Ti3Ge2 (P4/mbm) | MACE-MPA-0 (machine-learned potential) | volume of the conventional unit cell (Z = 2): 160.2 Å³
orthorhombic PdSiS (#29) | r2SCAN | volume of the conventional unit cell: 197.4 Å³ | number of atoms in the cell: 12
tetragonal TbScGe (#139) | PBEsol | volume of the conventional unit cell (Z = 4): 270.5 Å³
Ca2GaSb (Amm2) | LDA | volume of the conventional unit cell (Z = 2): 207.9 Å³
cubic Y3UBi4 (#221) | PET-OMat-S (machine-learned potential) | volume of the conventional unit cell (8 atoms): 256.9 Å³
tetragonal CoAl3 (#136) | PBE | volume of the conventional unit cell (Z = 4): 246.3 Å³
tetragonal Fe4Ir (#87) | r²SCAN+rVV10 | volume of the conventional unit cell: 123.2 Å³ | number of formula units Z: 2 | volume per atom: 12.32 Å³
Sr3Au2Te2 (R-3m) | PBE | volume of the conventional unit cell (hexagonal axes, Z = 6): 1390 Å³
Na2MgGe5 (P1) | r2SCAN | volume of the conventional unit cell (8 atoms): 177.8 Å³
monoclinic TiSnPtS4Se2 (#8) | PET-OMat-S+D3(BJ) (machine-learned potential) (remark: doubtful: it relaxed to a cell whose proportions differ from the given one's by over 8%) | volume of the conventional unit cell (18 atoms): 362.3 Å³
hexagonal titanium diboride | r²SCAN+rVV10 | volume of the conventional unit cell: 25.44 Å³ | number of atoms in the cell: 3 | volume per atom: 8.480 Å³
rhombohedral Sr2AsH (#166) | r2SCAN | volume of the conventional unit cell (hexagonal axes): 332.2 Å³ | number of formula units Z: 3